First-principles data

Crystal & Symmetry & Theory & Result \\
\hline
Ba11Sb4Te5 & Cc & r2SCAN+rVV10 & unit-cell volume 3390 Å³; number of atoms in the cell 80; volume per atom 42.37 Å³ \\
ScV2Te3 & P6322 & r2SCAN+rVV10 & volume of the unit cell (12 atoms) 284.8 Å³ \\
Mo$_2$Nb$_4$Ta$_3$ & C2/m, No. 12 & r2SCAN & unit cell volume (Z = 2) 313.2 Å³ \\
CaF$_6$Rb$_2$Zn & P4/mmm, No. 123 & PBEsol & unit-cell volume 157.7 Å³; number of atoms in the cell 10 \\
HfNb$_3$Se$_2$ & C2/m, No. 12 & r2SCAN+rVV10 & cell volume V (Z = 4) 460.8 Å³ \\
PbSn3S4 & R-3m & PBE & unit cell volume (hexagonal axes) 612.9 Å³; number of formula units Z 3 \\
Au$_2$BrCl$_3$Cs$_3$I & I-4m2, No. 119 & PBEsol & unit-cell volume 732.7 Å³; number of atoms in the cell 20; volume per atom 36.64 Å³ \\
AcP$_{10}$Si$_7$ & P1, No. 1 & r2SCAN & unit-cell volume (18 atoms) 359.1 Å³; volume per atom 19.95 Å³ \\
NiSn & P6$_3$/mmc, No. 194 & r2SCAN & unit-cell volume 67.99 Å³; number of atoms in the cell 4 \\
B$_2$Ir$_3$Pu & P6/mmm, No. 191 & LDA & conventional cell volume (6 atoms) 77.62 Å³ \\
3R-Se$_2$W & - & r2SCAN+rVV10 & cell volume V (hexagonal axes, Z = 3) 186.4 Å³ \\
AuIrTe4 & P2/m & r2SCAN+rVV10 & cell volume V 159.5 Å³; number of atoms in the cell 6 \\
CaLaSe$_2$ & P4/mmm, No. 123 & r2SCAN & unit cell volume 109.9 Å³; number of formula units Z 1 \\
MgZn4Te5 & I-4m2 & r2SCAN+rVV10 & unit-cell volume 582.2 Å³; number of formula units Z 2 \\
GePd$_8$ & I4/mmm, No. 139 & r2SCAN & unit-cell volume (Z = 2) 266.9 Å³; volume per atom 14.83 Å³ \\
Ag7Sn & Fm-3m & r2SCAN & volume of the conventional unit cell 575.4 Å³; number of formula units Z 4 \\